Calculated properties

With DFT-HSE06, we obtain for monoclinic SnZn2Te2Se2 in #3 a conventional cell volume of 204.6 Å³ and a number of atoms in the cell of 7. Calculations on rhombohedral AuYS2 in #166 with DFT-r2SCAN yield a conventional cell volume (hexagonal axes, 12 atoms) of 320.5 Å³. Calculations on trigonal Al5GaPAs5 in #156 with GFN1-xTB (tight binding) yield a conventional cell volume of 263.0 Å³, a number of formula units Z of 1 and a volume per atom of 21.91 Å³. With PET-OMat-S (machine-learned potential), we obtain for orthorhombic Ru3VZr2Si3 in #38 a conventional cell volume (18 atoms) of 275.0 Å³.